| formula | space group | theory | E_onset (direct absorption, α = 1/μm) [eV] | calculated absorption onset relative to the band gap [eV] | E_onset (direct absorption, α = 10/μm) [eV] | coefficient of direct absorption for 589 nm light [per μm] | ideal solar cell efficiency for a 0.5 μm thick absorber with direct absorption only [%] |
|---|---|---|---|---|---|---|---|
| cesium potassium sodium hydride (CsKNaH3) | #11 | r2SCAN shifted to the HSE06 gap | 4.15 | 0.34 | 4.51 | 0.00 | 0.0 |
| potassium lithium uranium bromide (KLiUBr6) | #163 | r2SCAN+U shifted to the HSE06 gap | 3.15 | 0.01 | 4.05 | 0.00 | 0.7 |
| Th3WN6 | Cmc21 | r2SCAN shifted to the HSE06 gap | 3.53 | 0.35 | 3.97 | 0.00 | 1.1 |
| InSb3F18 | #165 | r2SCAN+rVV10 shifted to the HSE06 gap | 6.33 | 0.18 | 7.03 | 0.00 | 0.0 |
| C15H14CoN2O4 | #2 | r2SCAN+rVV10 shifted to the HSE06 gap | 3.07 | 0.01 | 3.19 | 0.00 | 3.3 |
| BaGeSiS4 | #11 | r2SCAN+rVV10 shifted to the HSE06 gap | 3.65 | 0.25 | 4.03 | 0.00 | 0.8 |
| K6Cu2O5 | C2/m | r2SCAN shifted to the HSE06 gap | 2.82 | 0.01 | 3.42 | 0.00 | 3.7 |
| C10H6O4N4 | #69 | r2SCAN+rVV10 shifted to the HSE06 gap | 2.99 | 0.04 | 3.34 | 0.00 | 4.6 |